- Y(SeO3)F (#14): r²SCAN average QTAIM atomic volume of Y 12.1 Å^3, average QTAIM atomic volume of Se 13.6 Å^3, average QTAIM atomic volume of O 14.1 Å^3, average QTAIM atomic volume of F 12.9 Å^3
- ordered In0.5Ga0.5N (#26), Fe_Ga center, in equilibrium with the phases into which the crystal would decompose: r²SCAN with HSE06 band edges formation energy (charge 0, Fermi level at VBM) 0.39 eV
- Li2AgZnF8 (#65): r²SCAN average volume per atom 11.1 Å³/atom
- MgGaF5 (#71): r²SCAN linear pressure coefficient of Eg 69.4 meV/GPa, computed bandgap volume deformation potential αV -7.03 eV, computed logarithmic volume derivative of the minimum direct bandgap -7.03 eV, bulk modulus B 101 GPa